DFT results

Crystal	Space group	Functional	Formation energy per atom [eV atom⁻¹]
WHf3N6	P1	r2SCAN meta-GGA	-1.47